Simulation summary

F-43m ZnTe(110) on P-4m2 InGaSb2(112) [zincblende (110)]; r2SCAN+rVV10 with HSE06 band edges (remark: not checked against measurements); valence offset (film less substrate) -0.76 eV; conduction offset (film less substrate) 1.16 eV
CuTe<sub>3</sub>Y<sub>4</sub> (space group Cmmm, no. 65); r2SCAN+rVV10; permittivity at 633 nm (ε1) 1.8; permittivity at 633 nm (ε2) 5.8
double perovskite Ba<sub>2</sub>O<sub>6</sub>SbSc, (001) in-plane biaxial strain of +2.25%; N12; energy relative to the unstrained cell 11.92 meV/atom; mean in-plane stress, positive in tension 6.180 GPa
GaMgSr (space group C2/m, no. 12); DFT (r2SCAN); states at the Fermi level per eV per atom of its element (Sr 4d) 0.65; states at the Fermi level per eV per atom of its element (Ga 4s) 0.031; states at the Fermi level per eV per atom of its element (Ga 4p) 0.78
C20H16Br2 (space group P-1); HSE06+D3; longest distance from C to its first shell of neighbours 1.484 Å
Ba3Ag2In (space group Cmmm); DFT (r2SCAN); mean Bader charge (Ba) 1.13 e; mean Bader charge (Ag) -1.07 e; mean Bader charge (In) -1.25 e
YMoN3 (space group Cmcm); DFT (r2SCAN); lattice constant a 3.434 Å; lattice constant b 13.10 Å; lattice constant c 6.018 Å; density 5.566 g/cm³; mean distance to the nearest neighbour 1.948 Å
BiCuY4 (space group P2_1/m); DFT (r2SCAN); states at Fermi level with spin-orbit coupling 0.64 per eV per atom